DFT results

monoclinic Tl2LaCeS4 (space group No. 10) was studied in HSE06, where its theoretical band gap equals 2.53 eV. VNi2Pt5 (space group Pbam) was studied in r²SCAN+SOC, where its orbital moments (spins along c, V) equals 0.031 μB and its orbital moments (spins along b, V) equals 0.019 μB. kotoite-type cadmium orthoborate (at a temperature of 300 K) was studied in r2SCAN, where its frequency below which heat is carried (50%) equals 46 cm-1 and its frequency below which heat is carried (90%) equals 148 cm-1. orthorhombic TiMo3CN (space group No. 44) was studied in HSE06, where its theoretical band gap equals 0.00 eV. A defect pair of a Zr vacancy defect and an O vacancy defect in baddeleyite (zirconia) was studied in HSE06 (remark: the host may rearrange around v_O–v_Zr(+1); the host may rearrange around v_O–v_Zr(0)), where its transition level above valence band (+1/0) equals 1.55 eV and its transition level below conduction band (+1/0) equals 3.66 eV. Within r2SCAN, tetragonal lithium metaborate is found to have an elastic constant (C11) of 344 GPa, an elastic constant (C12) of 42.2 GPa, an elastic constant (C13) of 135 GPa, an elastic constant (C33) of 241 GPa, an elastic constant (C44) of 174 GPa and an elastic constant (C66) of 108 GPa. Within r²SCAN+rVV10, GaOCl (space group Pmmn) is found to have an energy above hull of 4 meV/atom, a cohesive energy of 4.19 eV/atom and a density of 4.23 g/cm³. Within PBEsol, CrAl (space group Fd-3m) (-1.5% biaxial strain in the (110) plane) is found to have a density of 5.282 g/cm³, a mean distance to the nearest neighbour of 2.496 Å, a shortest distance from Al to its first shell of neighbours of 2.513 Å, a longest distance from Al to its first shell of neighbours of 2.541 Å and a strain normal to the (110) plane of 1.038 %. C10H9N3O4 (space group P-1) was studied in HSE06, where its theoretical least direct gap equals 3.14 eV and its theoretical band gap with spin-orbit coupling equals 3.13 eV. tetragonal Mg2ZnCrN4 (space group No. 121) was studied in r2SCAN (remark: signs depend on the cell's orientation), where its piezoelectric stress coefficient (e14) equals -0.61 C/m² and its piezoelectric stress coefficient (e36) equals -0.49 C/m². Holes in Ba2ScInS5 (space group Cmc21) was studied in r²SCAN+SOC, where its Seebeck coefficient at 300 K (doping 1e+18 per cm³) equals 577 μV/K, its Seebeck coefficient at 300 K (doping 1e+19 per cm³) equals 381 μV/K, its Seebeck coefficient at 300 K (doping 1e+20 per cm³) equals 201 μV/K and its Seebeck coefficient at 300 K (doping 1e+21 per cm³) equals 74 μV/K. Within r2SCAN, monoclinic Ba2Ag5Zn4 (space group No. 12) is found to have an electrons per atom (filled shells, Ba 5p) of 6.0, a band centre from the Fermi level (filled shells, Ba 5p) of -14.07 eV, an electrons per atom (filled shells, Ag 4d) of 9.9, a band centre from the Fermi level (filled shells, Ag 4d) of -4.88 eV, an electrons per atom (filled shells, Zn 3d) of 10 and a band centre from the Fermi level (filled shells, Zn 3d) of -7.55 eV.